TiYbLaN3 (C2/c, monoclinic) by DFT-r2SCAN → cell volume V 734.4 Å³, number of atoms in the cell 48, volume per atom 15.30 Å³
RuNiBaGe2 (F222, orthorhombic) by MACE-MPA-0 (machine-learned potential) → cell volume V (Z = 4) 426.7 Å³
CuCsS (Cmcm, orthorhombic) by DFT-HSE06 → cell volume V 468.8 Å³, number of atoms in the cell 12, volume per atom 39.07 Å³
SnGeSeTe (P21/m) by rev-vdW-DF2 → cell volume V 224.1 Å³, number of formula units Z 2
ZrSiO (Cmcm, orthorhombic) by DFT-r2SCAN → cell volume V (Z = 4) 172.3 Å³
perovskite YTiO3 (Pnma) by DFT-r2SCAN → cell volume V (20 atoms) 230.2 Å³
MgIn2O4 (R3m) by DFT-r2SCAN → cell volume V (hexagonal axes) 272.6 Å³, number of formula units Z 3
Ni3FeMn4 (Fmm2, orthorhombic) by DFT-r2SCAN (remark: doubtful: the cell isn't fully relaxed) → cell volume V (Z = 4) 390.5 Å³
BiPtLiNa (F-43m, cubic) by DFT-r2SCAN → cell volume V (Z = 4) 303.0 Å³
TaScBa2O6 (Pmm2, orthorhombic) by DFT (LDA) (remark: doubtful) → cell volume V 134.5 Å³, number of atoms in the cell 10, volume per atom 13.45 Å³
alpha-cristobalite aluminum phosphate by GAM → cell volume V (24 atoms) 365.8 Å³
NaBeAs (P-6m2) by r2SCAN+rVV10 → cell volume V 56.43 Å³, number of atoms in the cell 3
RuLaSrBaO6 (R3, rhombohedral) by MACE-MPA-0 (machine-learned potential) → cell volume V (hexagonal axes) 470.2 Å³, number of formula units Z 3, volume per atom 15.67 Å³
CuMo2Nb (P4/mmm, tetragonal) by SOGGA → cell volume V (Z = 1) 59.11 Å³, volume per atom 14.78 Å³
In3Pt2Ba (C2/m, monoclinic) by DFT-r2SCAN → cell volume V (36 atoms) 865.4 Å³
AlGaZnGeN4 (Pc, monoclinic) by DFT-HSE06 → cell volume V 177.8 Å³, number of atoms in the cell 16, volume per atom 11.11 Å³
MgMo5Te8 (F-43m) by DFT-PBEsol → cell volume V (Z = 4) 1458 Å³
Cd5S4Te (I-4m2, tetragonal) by Stillinger-Weber (force field) → cell volume V (20 atoms) 529.3 Å³
TaCs2SbO6 (P2_1/m, monoclinic) by DFT-r2SCAN → cell volume V 406.8 Å³, number of atoms in the cell 20
La2Pd2Al (Immm) by DFT-r2SCAN → cell volume V (10 atoms) 232.7 Å³
Be4CsP3 (P4/mmm, tetragonal) by DFT-r2SCAN → cell volume V 136.8 Å³, number of formula units Z 1, volume per atom 17.10 Å³
NbHfCa2N4 (P2/m, monoclinic) by MACE-MPA-0 (machine-learned potential) → cell volume V 102.1 Å³, number of atoms in the cell 8
SiPt (Pmma, orthorhombic) by DFT-PBEsol → cell volume V (Z = 2) 57.02 Å³
Be4AsTe3 (I-42m, tetragonal) by r2SCAN+rVV10 → cell volume V 332.8 Å³, number of formula units Z 2
Al4Se3S2 (C2/m) by BEEF-vdW → cell volume V (Z = 2) 363.1 Å³
V2Se5 (I4/mmm, tetragonal) by PET-MAD-S 1.6 (machine-learned potential) → cell volume V (Z = 2) 476.5 Å³
Sn2Zr2S5Se3 (P3m1, trigonal) by HSE06+D3 → cell volume V 292.6 Å³, number of atoms in the cell 12
ScRbS2 (R-3m, rhombohedral) by DFT-r2SCAN → cell volume V (hexagonal axes) 292.2 Å³, number of formula units Z 3, volume per atom 24.35 Å³
PbCsBrCl2 (P4/mmm, tetragonal) by DFT (LDA) → cell volume V (5 atoms) 177.4 Å³
SmAg(C2O4)(SO4)·2H2O (P2_1/c, monoclinic) by r2SCAN+rVV10 → cell volume V 791.2 Å³, number of atoms in the cell 76
WSTe (P63mc) by PBE+D3(BJ) → cell volume V 121.8 Å³, number of formula units Z 2
PdAuZn4 (C2/m) by DFT-r2SCAN → cell volume V (12 atoms) 174.2 Å³